| Formula | Symmetry | System | Theory | Remark | Result |
|---|---|---|---|---|---|
| Ni₂WSe₄ | I4̄2m | temp. 600 K | r2SCAN+rVV10 | - | a-axis lattice thermal conductivity 2.2 W/(m·K); κ_L along b 2.2 W/(m·K); κ_L,c 0.48 W/(m·K) |
| copper metaphosphate (CuP₂O₆) | C2/c | - | r2SCAN | - | m*_h,a 1.7 m_e; b-axis hole mass m_h,b 2.4 m_e |
| C₄H₁₀SeSn | P2₁/c | - | r2SCAN+rVV10 | - | c-axis hole mass m_h,c 0.96 m_e; b-axis hole mass m_h,b 4.5 m_e; hole effective mass perpendicular to the bc plane 43 m_e |
| Cs₄PtP₂S₈ | P1̄ | - | r2SCAN+rVV10 | - | formation energy -1.0 eV/atom |
| Ni₄SnAs₃ | Imm2 | - | r2SCAN | - | (ρλ)_max (worst transport axis) 13.8 ×10⁻¹⁶ Ω m² |
| Na7Al3O8 | P-1 | - | r2SCAN+rVV10 | - | hole self-trapping energy 1.03 eV; separation between the STH level and the top of the valence band 2.41 eV |
| Li₈N₂Se | I4₁md | - | r2SCAN | - | centroid of the Li-projected phonon DOS 394 cm⁻¹; centroid of the N-projected phonon DOS 409 cm⁻¹; centroid of the Se-projected phonon DOS 99 cm⁻¹ |
| K3AcOs2O9 | P-3m1 | - | HSE06 | - | magnitude of the largest Os magnetic moment within atomic spheres 0.82 μ_B; magnitude of the largest O magnetic moment within atomic spheres 0.16 μ_B |
| SrLa₂Ga₆ | P6/mmm | - | r2SCAN | - | modulus of the lanthanum nuclear quadrupole coupling e²Qq/h 13.9 MHz; La NQR frequency ν_NQR (highest line) 2.98 MHz; main component V_zz of the EFG tensor at Ga 0.91 ×10²¹ V/m²; η of the EFG at Ga 0.76; modulus of the gallium nuclear quadrupole coupling e²Qq/h 3.78 MHz; Ga NQR frequency ν_NQR (highest line) 2.06 MHz |
| FeRh₂ | Cmmm | - | r2SCAN | - | distance between the nearest iron and rhodium atoms 2.62 Å; distance between nearest rhodium atoms 2.64 Å |
| PuCoSbH | P3m1 | - | r2SCAN | - | absolute value of the spin moment μ_S at the Pu site (SOC included) 4.35 μ_B; absolute value of the spin moment μ_S at the Co site (SOC included) 1.26 μ_B |
| F-43m InSb(110) on Pm-3m CsPbBr3(110) | - | - | r2SCAN+rVV10 with HSE06 band edges | - | VBM of InSb relative to CsPbBr₃ 0.956 eV; CBM of InSb relative to CsPbBr₃ 0.0223 eV |
| ordered Ba₀.₅Ca₀.₅Te | Pmmn | - | r2SCAN+rVV10 shifted to the HSE06 gap | - | calculated absorption threshold measured from the band-gap energy 0.58 eV; direct optical absorption onset E_onset at 10 μm⁻¹ 3.03 eV; direct absorption coefficient at 589 nm 0.00 per μm; ideal solar cell efficiency for a 0.5 μm thick absorber with direct absorption only 5.6 % |
| ZrW₄O₁₂ | I4/mmm | - | HSE06 | - | calculated energy gap 0.0 eV |
| CsIrS₂ | P6₃/mmc | - | r2SCAN+D3(BJ) | - | average volume per atom 22 Å³ per atom |
| Zn₂PN₃ | Cmce | - | GLLB-SC | - | reciprocal of the direction-averaged inverse hole effective mass 1.591 m_e |
| LaZnPO | P4/nmm | Ni on Zn's site, in the growth that favours it most | r2SCAN with HSE06 band edges | further charges may be stable | defect formation energy at mid-gap 0.88 eV |
| CuPtF6 | R-3 | - | MS1 | doubtful: it includes the strain energy of another functional's geometry | formation energy -1.4 eV/atom |
| BaAgSeF | P4/nmm | - | r2SCAN | - | maximum phonon frequency 338 cm⁻¹; highest longitudinal-optic mode frequency at the Brillouin zone centre 337 cm⁻¹; phonon band centre 127 cm⁻¹; Debye temperature from the mean lattice vibrational frequency 244 K; width of the largest phonon bandgap 26 cm⁻¹; zero-point vibrational energy (ZPVE) 23.6 meV atom⁻¹ |
| Y₆As₅ | C2/m | - | r2SCAN+rVV10 | - | second-order elastic constant C11 136 GPa; second-order elastic constant C12 34.8 GPa; second-order elastic constant C13 47.4 GPa; second-order elastic constant C22 136 GPa; second-order elastic constant C23 46.8 GPa; second-order elastic constant C33 126 GPa |
| NbMoSe4 | R3m | 1 + 1 superlattice | rev-vdW-DF2 | - | formation energy -0.8 eV/atom |
| RhTh2Br2 | R-3m | - | r2SCAN+rVV10 | - | distance between the nearest rhodium and thorium atoms 2.84 Å; distance between the nearest thorium and bromine atoms 3.15 Å |
| Zn₂MnTa₂O₈ | C2/c | - | r2SCAN+U | - | bulk-to-shear modulus ratio 2.79; P-wave velocity V_P 5.36 km/s; v_t 2.64 km/s; average speed of sound 2.97 km/s; Debye temperature 391 K; minimum phonon thermal conductivity 1.2 W/(m·K) |
| LaIrPtP₂ | P4/nmm | - | r2SCAN | - | per-atom electron population of the occupied Pt(5d) states 8.9; E_F-referenced center of mass of the occupied Pt 5d partial DOS -3.67 eV; per-atom electron population of the occupied P(3p) states 3.5; E_F-referenced center of mass of the occupied P 3p partial DOS -4.77 eV |
| PdAuBi₄ | I4/mcm | - | r2SCAN+rVV10 | - | distance between the nearest palladium and bismuth atoms 3.01 Å; distance between the nearest gold and bismuth atoms 3.08 Å |
| Co₅Ir₃ | Cmmm | - | r2SCAN | - | second-order elastic constant C44 157 GPa; second-order elastic constant C55 150 GPa; second-order elastic constant C66 147 GPa |
| Ba₂TaO₄ | I4/mmm | - | r2SCAN | - | modulus of rigidity 56.9 GPa; modulus of elasticity 148 GPa; Poisson's ratio σ 0.30; volumetric mass density 7.70 g/cm^3; bulk modulus (K) 124 GPa; universal anisotropy index A^U 0.58 |
| orthorhombic phosphorus(010)/monoclinic HgCdO₂(111̄) junction | - | - | r2SCAN+rVV10 with HSE06 band edges | - | VBM of P relative to HgCdO₂ 1.24 eV; CBM of P relative to HgCdO₂ -0.22 eV |
| HfIrAl | Pnma | - | r2SCAN | - | lightness in the CIE L*a*b* color space 75; CIELAB a* 3; b* 1; CIE 1976 a,b chroma 3 |
| RbLiRuF6 | P312 | - | r2SCAN shifted to the HSE06 gap | - | calculated absorption threshold measured from the band-gap energy 0.01 eV; direct optical absorption onset E_onset at 10 μm⁻¹ 6.54 eV; direct absorption coefficient at 589 nm 0.00 per μm; ideal solar cell efficiency for a 0.5 μm thick absorber with direct absorption only 2.2 % |
| ordered Sn₀.₃₇₅Ge₀.₆₂₅ | Cm | - | PBEsol | - | softest optical mode frequency at q = 0 (negative if unstable) 36.17 cm⁻¹ |
| BaIn₂Ga₂ | I4/mmm | - | AM05 | - | softest optical mode frequency at q = 0 (negative if unstable) 48.62 cm⁻¹ |